First-principles data

crystal, space group, functional, result, experimental value
GaAsO4, I41md, DFT-r2SCAN, E_hull 54 meV per atom; atomisation energy per atom 4.44 eV per atom; ρ_calc 6.05 g cm⁻³, "GaAsO4 (hexagonal, P3121): density = 4.2 g/cm³"
FrNi2Se3, "R-3m, No. 166", r2SCAN+rVV10, E_hull 2 meV per atom; ρ_calc 6.26 g cm⁻³; E_form (SOC) -0.647 eV per atom, -
TlCuSbBr6, "C2, No. 5", r2SCAN+rVV10, E_hull 59 meV per atom; atomisation energy per atom 2.62 eV per atom; ρ_calc 4.90 g cm⁻³; E_form (SOC) -0.576 eV per atom, -
C14H11NO4, C2/c, r2SCAN+rVV10, E_hull 179 meV per atom; atomisation energy per atom 5.29 eV per atom; ρ_calc 1.53 g cm⁻³, -
SrTiSiO5, "C2/c, No. 15", DFT-r2SCAN, E_hull 4 meV per atom; atomisation energy per atom 6.47 eV per atom; ρ_calc 4.15 g cm⁻³, -
indium selenobromide, "P2_1/c, No. 14", r2SCAN+rVV10, E_hull 0.0 meV per atom; atomisation energy per atom 3.12 eV per atom; ρ_calc 5.33 g cm⁻³, "InSeBr (CdCl2 type, R-3m): density = 5.11 g/cm³ (experimental density, not X-ray)"
stannite-type Cu2CoGeSe4, -, DFT-r2SCAN, E_hull 12 meV per atom; atomisation energy per atom 3.63 eV per atom; ρ_calc 5.59 g cm⁻³, "density = 5.57 g/cm³ (tetragonal, X-ray density)"
SrNiF6, R-3m, DFT-r2SCAN, E_hull 0.0 meV per atom; atomisation energy per atom 4.21 eV per atom; ρ_calc 4.48 g cm⁻³, -